DFT results

Q: What does PBEsol+SOC give for A15 V3Sn?
A: The density of electronic states g(E) within roughly 0.4 eV on either side of the Fermi level is 1.405 states/eV per atom.